Computed values

crystal  symmetry  functional  remark  result
orthorhombic LuIrCoIn  Imm2, #44  PET-OMat-S (machine-learned potential)  -  unit cell volume 136.7 Å³; number of atoms in the cell 8
Sn2TiS3Se3  P3m1  rVV10  -  unit cell volume 216.8 Å³; number of atoms in the cell 9
hexagonal Ga2O3  P61, #169  DFT-r2SCAN  -  unit cell volume 402.0 Å³; number of atoms in the cell 30
tetragonal TlNbO3  P4mm, #99  DFT-r2SCAN  -  unit cell volume 80.17 Å³; number of formula units Z 1
Fe5Co4Ge  R-3m  DFT-r2SCAN  -  unit cell volume (hexagonal axes) 343.5 Å³; number of formula units Z 3
Mn2BiBr  R3m  rev-vdW-DF2  -  unit cell volume (hexagonal axes, 12 atoms) 269.7 Å³; volume per atom 22.48 Å³
InCrF4  C2/c  r²SCAN+U  -  unit cell volume (Z = 4) 343.0 Å³; volume per atom 14.29 Å³
monoclinic Co2FeAu3O6  C2/m, #12  r²SCAN+U  -  unit cell volume 275.0 Å³; number of atoms in the cell 24; volume per atom 11.46 Å³
Ag4Zn7Al  Cm  DFT-r2SCAN  -  unit cell volume 374.4 Å³; number of formula units Z 2
monoclinic Ca5Bi2Se2  C2/m, #12  r²SCAN+rVV10  -  unit cell volume (Z = 2) 605.9 Å³
triclinic Cu2CdGeSeS3  P1, #1  DFT-PBEsol  -  unit cell volume (8 atoms) 161.8 Å³; volume per atom 20.23 Å³
Sc3Ni2Ir  P4/mmm  DFT-r2SCAN  -  unit cell volume (6 atoms) 95.64 Å³
monoclinic BiAs2ScSe2Te4  Pm, #6  rev-vdW-DF2  -  unit cell volume 569.4 Å³; number of formula units Z 2; volume per atom 28.47 Å³
MgYZn  P-62m  DFT-r2SCAN  -  unit cell volume 203.3 Å³; number of formula units Z 3
CsCl-type SrCd  -  DFT-r2SCAN  doubtful  unit cell volume (Z = 1) 66.00 Å³
YBi2O4Cl  P4/mmm  r²SCAN+rVV10  -  unit cell volume 131.4 Å³; number of atoms in the cell 8
hexagonal Cs2KV2F9  P63/mmc, #194  PBE+U  -  unit cell volume (Z = 2) 528.4 Å³
tetragonal Ba2Cd2P2O  I4/mmm, #139  DFT-HSE06  -  unit cell volume (Z = 2) 343.4 Å³; volume per atom 24.53 Å³
rhombohedral U2Al3Si  R-3m, #166  DFT-r2SCAN  -  unit cell volume (hexagonal axes, Z = 3) 338.4 Å³
hexagonal PtRh5  P-62m, #189  DFT-PBEsol  -  unit cell volume 82.87 Å³; number of formula units Z 1
trigonal Cs2Ga2Sb2O7  P-3m1, #164  DFT-r2SCAN  -  unit cell volume (Z = 1) 266.4 Å³
orthorhombic SrBaZr2O6  Pmm2, #25  rigid-ion Morse (force field)  doubtful  unit cell volume 145.8 Å³; number of formula units Z 1
tetragonal PdTe  P42/m, #84  DFT-r2SCAN  -  unit cell volume (Z = 8) 391.4 Å³
tetragonal Pu2Rh2In  P4/mbm, #127  DFT-r2SCAN  -  unit cell volume 213.6 Å³; number of formula units Z 2